First-principles data

PBEsol run on chalcopyrite ZnGeP2 (I-42d) finished: lowest optical phonon frequency at Γ (imaginary shown as negative) = 93.14 cm^-1
LDA run on trigonal Se10Ti4Zr (P-3m1) finished: density of states within about 0.4 eV of the Fermi energy = 0.395 states/eV per atom
r2SCAN+rVV10 run on glassy ZrO2–HfO2–La2O3 (62.5 mol% ZrO2, 33.3 mol% HfO2, 4.2 mol% La2O3) (remark: a learned potential made the glass) finished: mass density ρm = 6.843 g cm⁻³, modulus of elasticity = 135.909 GPa, ⟨CN_cation⟩ = 6.555, mean bond length = 2.157 Å, energy of formation ΔEf = -3.702 eV/atom
r2SCAN run on monoclinic As2Mo2O12Sr (P21/c) finished: phonon thermal conductivity κph in the direction where it is highest, from the Boltzmann equation with r2SCAN at room temperature = 2.32 W/m·K
r2SCAN+rVV10 with HSE06 band edges run on P4/nmm CaHI(001) on Pm-3m BaSnO3(100) finished: valence band offset ΔEv (positive if lower in BaSnO3) = -0.671 eV, conduction band offset ΔEc (positive if lower in BaSnO3) = 0.658 eV
r2SCAN+SOC run on cubic PtSiSr (P213), electrons in the conduction band (remark: The undoped crystal's own electrons and holes change the coefficient by 10 μV/K or more up to 10²¹ per cm³ at 300 K, up to 10²¹ at 600 K and up to 10²¹ at 900 K, and the second set's often at heavier doping and lower temperature too. Those values, of which some even have their sign reversed, hang on the overlap, and on giving electrons and holes the same relaxation time. HSE06 gives these bands no gap) finished: thermoelectric power (TEP) at 600 K with doping of 1e+18 per cubic centimetre = 14 μV K⁻¹, thermoelectric power (TEP) at 600 K with doping of 1e+19 per cubic centimetre = 14 μV K⁻¹, thermoelectric power (TEP) at 600 K with doping of 1e+20 per cubic centimetre = 14 μV K⁻¹, thermoelectric power (TEP) at 600 K with doping of 1e+21 per cubic centimetre = 12 μV K⁻¹
PBEsol run on monoclinic LiNaSe3Zr (C2/m), under biaxial strain of -1.6% in the (001) plane finished: E_strain = 3.252 meV atom⁻¹, half-trace of the in-plane stress tensor (compression negative) = -1.530 GPa
r2SCAN+U and HSE06 run on hexagonal cobalt(II) oxide (remark: signs depend on the cell's orientation) finished: piezoelectric matrix element d15 (strain-charge form) = -8.9 pC/N, piezoelectric matrix element d31 (strain-charge form) = -3.9 pC/N, piezoelectric matrix element d33 (strain-charge form) = 7.7 pC/N
HSE06 run on monoclinic AsBiI2Sr4 (P2/m) finished: theoretical band gap = 1.51 eV
r2SCAN run on cubic zinc sulfide, Ag_Zn-Na_Zn finished: (0/-1) level relative to the valence band maximum = 0.23 eV, (-1/-2) level relative to the valence band maximum = 0.97 eV
r2SCAN run on cubic H6NaSr2Tc (Fm-3m) finished: energy separation ΔE to the next valence band = 0.00 eV
HSE06 run on trigonal BaCaCoF6 (P-31c) finished: theoretical band gap = 5.23 eV
HSE06 run on BaMgAlSn2 (I-4m2), +1.5% shear strain between [001] and [100] finished: lowest optical phonon frequency at Γ (imaginary shown as negative) = 41.38 cm^-1
HSE06 run on triclinic C3H6LiO7P (P-1) finished: theoretical band gap = 4.71 eV
r2SCAN+rVV10 run on orthorhombic Ga2GeNa2Se6 (Fdd2) finished: energy above the hull (EAH) = 0.0 meV atom⁻¹, atomisation energy per atom = 3.43 eV/atom, mass per unit volume = 4.14 g cm⁻³; vs experiment: density = 4.133 g/cm³ (orthorhombic, single crystal, calculated from X-ray cell)
r2SCAN+SOC run on hexagonal FeHf3Sn2Zr3 (P-62m) finished: orbital magnetic moment of iron with spins along the b axis = 0.037 μ_B
r2SCAN run on tetragonal Au5Ca2Ga3 (P-4m2) finished: ωp = 5.00 eV, Fermi-surface rms average of vF = 7.49 ×10⁵ m/s, ρ0λ product = 16.6 ×10⁻¹⁶ Ω m², lowest plasma frequency ωp = 3.39 eV, ωp,max = 5.64 eV, ρλ along the most favorable axis = 13.2 ×10⁻¹⁶ Ω m²
r2SCAN run on ScZr2Fe (Pnma) finished: ωp = 1.58 eV, Fermi-surface rms average of vF = 1.35 ×10⁵ m/s, ρ0λ product = 29.0 ×10⁻¹⁶ Ω m², lowest plasma frequency ωp = 1.37 eV, ωp,max = 1.71 eV, ρλ along the most favorable axis = 25.3 ×10⁻¹⁶ Ω m²
r2SCAN+rVV10 run on orthorhombic Cs2Se5Th2 (Cmce) finished: mean energy of the filled selenium 4p states measured from the valence band edge = -1.87 eV
PBEsol run on trigonal Ta5V (P-3m1) finished: C44 = 63.97 GPa, Hill-averaged Poisson ratio = 0.356, longitudinal sound speed in the polycrystalline material = 4.321 km/s, aggregate shear-wave velocity VS = 2.045 km/s, Debye temperature derived from elastic moduli = 266.6 K
r2SCAN run on V6IrSb (Pm-3), 193Ir Mössbauer spectrum finished: isomeric shift of iridium referred to Ir metal = 2.13 mm/s, Ir quadrupole splitting = 0.00 mm/s
r2SCAN+rVV10 run on orthorhombic AsBaMgPSr (Cmc21) finished: energy above the hull (EAH) = 3 meV atom⁻¹, atomisation energy per atom = 3.79 eV/atom, mass per unit volume = 4.06 g cm⁻³
r2SCAN+rVV10 run on orthorhombic silicon diselenide, neutral V_Se center, Se-rich limit finished: unrelaxed defect formation energy = 3.15 eV, ΔM_net = 0.0 μ_B
r2SCAN run on (0001)-oriented hexagonal Ge3Ti3V2 surface (P63/mcm) (remark: on (0001), with the saddle 0.44 eV below the gas) finished: dissociative adsorption barrier of gas-phase NH3 (r2SCAN) = 0.00 eV